RhNiGe (space group F-43m, #216) by optB86b-vdW => volume of the unit cell (12 atoms) 175.2 Å³
LiZnP (lithium zinc phosphide) (space group F-43m, #216) by r²SCAN+D3 => volume of the unit cell (12 atoms) 181.2 Å³
Co23B6 (space group Fm-3m) by r2SCAN meta-GGA => volume of the unit cell 1116 Å³, number of atoms in the cell 116
CsLi2Bi (space group Pmmn) by r2SCAN meta-GGA => volume of the unit cell 270.3 Å³, number of formula units Z 2